Calculated properties

With PBEsol with the coupling to phonons, we obtain for Nb6PbSb in Pm-3 a Sommerfeld coefficient γ of 48.12 mJ/(mol K²).